{"compound": "Ca2Zr7O16", "space_group": "R-3", "method": "r²SCAN", "highest phonon frequency [cm-1]": 788, "mean phonon frequency [cm-1]": 356, "Debye temperature of the mean phonon frequency [K]": 683, "widest phonon gap [cm-1]": 28, "zero point energy [meV/atom]": 66.2, "isochoric specific heat at 298 K [J/(g K)]": 0.492}
{"compound": "TmInSnBr6", "space_group": "P312", "method": "HSE", "remark": "4f levels left out", "computed least direct gap [eV]": 3.56, "computed band gap with spin-orbit coupling [eV]": 3.37, "computed least direct gap with spin-orbit coupling [eV]": 3.51}
{"compound": "Sc2MgPt", "space_group": "P4/mmm", "method": "r²SCAN", "shear modulus [GPa]": 39.5, "Young's modulus [GPa]": 101, "Poisson ratio": 0.28, "density [g/cm³]": 6.36, "hydrostatic bulk modulus [GPa]": 71.2, "universal anisotropy index": 1.0}
{"compound": "BaMg2Al2N4", "space_group": "Cm", "method": "r²SCAN", "largest Pockels coefficient [pm/V]": 2.50, "largest n3r [pm/V]": 28.9, "largest n3r over the permittivity along the field [pm/V]": 2.17}
{"compound": "CuAu-I ordered InGaAs2", "space_group": "P-4m2", "system": "Be on Ga's site next to a vacancy of In, an ordered alloy", "method": "HSE", "remark": "Be_Ga–v_In can rearrange into a lower defect; v_In can rearrange into a lower defect", "binding energy (positive if they attract) (Fermi level at the conduction band's bottom) [eV]": -0.36}
{"compound": "CaWO4", "space_group": "I4_1/a", "system": "valence-band holes", "method": "r2SCAN+SOC", "Seebeck coefficient at 600 K (doping 1e+18 per cm³) [μV/K]": 809, "Seebeck coefficient at 600 K (doping 1e+19 per cm³) [μV/K]": 611, "Seebeck coefficient at 600 K (doping 1e+20 per cm³) [μV/K]": 413, "Seebeck coefficient at 600 K (doping 1e+21 per cm³) [μV/K]": 222}
{"compound": "Ag2Al2Se3Te", "space_group": "C2", "system": "-2% biaxial strain in the (001) plane", "method": "GGA-PBEsol", "volume [Å³/atom]": 25.0}
{"compound": "Ba4SrIr", "space_group": "C2/m", "method": "r²SCAN", "mean Bader charge (Ba) [e]": 0.65, "mean Bader charge (Sr) [e]": -0.74, "mean Bader charge (Ir) [e]": -1.84}
{"compound": "Ni3ZnGa2", "space_group": "P4/mmm", "method": "r²SCAN", "electrons per atom (filled shells, Ni 3d)": 9.0, "band centre from the Fermi level (filled shells, Ni 3d) [eV]": -2.08, "electrons per atom (filled shells, Zn 3d)": 10, "band centre from the Fermi level (filled shells, Zn 3d) [eV]": -7.53, "electrons per atom (filled shells, Ga 4s)": 1.1, "band centre from the Fermi level (filled shells, Ga 4s) [eV]": -7.85}
{"compound": "BaFeS2O8", "space_group": "P-3m1", "system": "-1.5% uniaxial strain along [0001]", "method": "GGA-PBEsol", "largest spin moment on one atom [μB]": 3.490, "energy relative to the unstrained cell [meV/atom]": 0.587, "uniaxial stress, positive in tension [GPa]": -0.855}
{"compound": "Y2MgPtO6", "space_group": "P2_1/c", "system": "valence-band holes", "method": "HSE06+SOC", "Seebeck coefficient at 600 K (doping 1e+18 per cm³) [μV/K]": 705, "Seebeck coefficient at 600 K (doping 1e+19 per cm³) [μV/K]": 507, "Seebeck coefficient at 600 K (doping 1e+20 per cm³) [μV/K]": 312, "Seebeck coefficient at 600 K (doping 1e+21 per cm³) [μV/K]": 140}
{"compound": "MgY2Rh", "space_group": "P4/mmm", "method": "MACE-MPA-0 (machine-learned potential)", "elastic constant C44 [GPa]": 29.40, "Poisson's ratio (Hill average)": 0.308, "longitudinal speed of sound in a polycrystal [km/s]": 4.099, "transverse speed of sound in a polycrystal [km/s]": 2.160, "elastic Debye temperature [K]": 249.2}